Calculated properties

α-AlB4Tm by r²SCAN -> V_zz(Al) 0.78 ×10²¹ V/m², electric field gradient asymmetry η at the aluminum nucleus 0.05, abs(C_Q) for Al 2.75 MHz, highest zero-field quadrupole resonance frequency of the Al nuclei 0.825 MHz
AlGa2Ni3 [P4/mmm] by r²SCAN -> V_zz(Ga) -0.63 ×10²¹ V/m², electric field gradient asymmetry η at the gallium nucleus 0.00, abs(C_Q) for Ga 2.60 MHz, highest zero-field quadrupole resonance frequency of the Ga nuclei 1.30 MHz, V_zz(Al) 0.44 ×10²¹ V/m², electric field gradient asymmetry η at the aluminum nucleus 0.00
AgCrS4Zr [Cm] by r²SCAN -> V_zz(Zr) -1.41 ×10²¹ V/m², electric field gradient asymmetry η at the zirconium nucleus 0.68, abs(C_Q) for Zr 5.98 MHz, highest zero-field quadrupole resonance frequency of the Zr nuclei 1.67 MHz
O6RbTe2Y [Pnma] by r²SCAN -> V_zz(Rb) 4.04 ×10²¹ V/m², electric field gradient asymmetry η at the rubidium nucleus 0.15, abs(C_Q) for Rb 13.1 MHz, highest zero-field quadrupole resonance frequency of the Rb nuclei 6.55 MHz, V_zz(Y) 1.85 ×10²¹ V/m², electric field gradient asymmetry η at the yttrium nucleus 0.30
As2TiY [R-3m] by r²SCAN -> V_zz(As) -0.54 ×10²¹ V/m², electric field gradient asymmetry η at the arsenic nucleus 0.00, abs(C_Q) for As 4.03 MHz, highest zero-field quadrupole resonance frequency of the As nuclei 2.01 MHz
Ag2BiS3 [P-1] by r²SCAN -> V_zz(Bi) -9.55 ×10²¹ V/m², electric field gradient asymmetry η at the bismuth nucleus 0.27, abs(C_Q) for Bi 97.4 MHz, highest zero-field quadrupole resonance frequency of the Bi nuclei 16.1 MHz
GaIn8Sn5 [I-4] by r²SCAN -> V_zz(Ga) -0.59 ×10²¹ V/m², electric field gradient asymmetry η at the gallium nucleus 0.00, abs(C_Q) for Ga 2.43 MHz, highest zero-field quadrupole resonance frequency of the Ga nuclei 1.21 MHz
ZnGa2VO6 [C2/c] by r2SCAN+U -> V_zz(Zn) 9.26 ×10²¹ V/m², electric field gradient asymmetry η at the zinc nucleus 0.29, abs(C_Q) for Zn 27.3 MHz, highest zero-field quadrupole resonance frequency of the Zn nuclei 8.06 MHz, V_zz(Ga) 4.67 ×10²¹ V/m², electric field gradient asymmetry η at the gallium nucleus 0.68
AgO6SbSr3 [R-3c] by r²SCAN -> V_zz(Sb) 1.49 ×10²¹ V/m², electric field gradient asymmetry η at the antimony nucleus 0.00, abs(C_Q) for Sb 19.6 MHz, highest zero-field quadrupole resonance frequency of the Sb nuclei 5.89 MHz, V_zz(O) 6.65 ×10²¹ V/m², electric field gradient asymmetry η at the oxygen nucleus 0.48
Cu(HSeO3)2·2H2O [P21/c] by r2SCAN+U+rVV10 -> V_zz(Cu) -17.7 ×10²¹ V/m², electric field gradient asymmetry η at the copper nucleus 0.12, abs(C_Q) for Cu 94.2 MHz, highest zero-field quadrupole resonance frequency of the Cu nuclei 47.2 MHz, V_zz(Se) -35.9 ×10²¹ V/m², electric field gradient asymmetry η at the selenium nucleus 0.30
Al12Au7La2 [P-3] by r²SCAN -> V_zz(La) -8.77 ×10²¹ V/m², electric field gradient asymmetry η at the lanthanum nucleus 0.00, abs(C_Q) for La 43.7 MHz, highest zero-field quadrupole resonance frequency of the La nuclei 9.36 MHz
Ag2Ca2Ge2Sr [R-3m] by r²SCAN -> V_zz(Sr) -0.65 ×10²¹ V/m², electric field gradient asymmetry η at the strontium nucleus 0.00, abs(C_Q) for Sr 4.77 MHz, highest zero-field quadrupole resonance frequency of the Sr nuclei 0.795 MHz, V_zz(Ca) 1.16 ×10²¹ V/m², electric field gradient asymmetry η at the calcium nucleus 0.00
FrNa2S4Sb [I-42m] by r2SCAN+rVV10 -> V_zz(Sb) -0.41 ×10²¹ V/m², electric field gradient asymmetry η at the antimony nucleus 0.00, abs(C_Q) for Sb 5.34 MHz, highest zero-field quadrupole resonance frequency of the Sb nuclei 1.60 MHz, V_zz(S) 19.3 ×10²¹ V/m², electric field gradient asymmetry η at the sulfur nucleus 0.12
Cu9Mg3Y2 [C222] by r²SCAN -> V_zz(Y) -1.72 ×10²¹ V/m², electric field gradient asymmetry η at the yttrium nucleus 0.15
Al5CrLa [P4/mmm] by r²SCAN -> V_zz(La) -4.79 ×10²¹ V/m², electric field gradient asymmetry η at the lanthanum nucleus 0.00, abs(C_Q) for La 23.9 MHz, highest zero-field quadrupole resonance frequency of the La nuclei 5.12 MHz, V_zz(Cr) -0.86 ×10²¹ V/m², electric field gradient asymmetry η at the chromium nucleus 0.00
FeNiRh4 [Pmmm] by r²SCAN -> V_zz(Fe) 1.31 ×10²¹ V/m², electric field gradient asymmetry η at the iron nucleus 0.85, V_zz(Ni) -1.94 ×10²¹ V/m², electric field gradient asymmetry η at the nickel nucleus 0.13, abs(C_Q) for Ni 7.61 MHz, highest zero-field quadrupole resonance frequency of the Ni nuclei 3.82 MHz